Calculated properties

Formula & Space group & Method & Result \\
\hline
ordered ScIn$_{0.5}$Ga$_{0.5}$ & P4/mmm & r2SCAN meta-GGA & mean atomic spin moment of scandium including its induced spin density 0.42 μ_B \\
SrTiH5 & Pnma & r2SCAN meta-GGA & ΔH$_{f}$ -0.5 eV/atom \\